Calculated properties

Formula, Symmetry, Method, Total-energy difference E − E(ordered I4/mmm) [meV per atom]
Ti6RhCu, Pmmm, PET-OMat-S (machine-learned potential), 8.955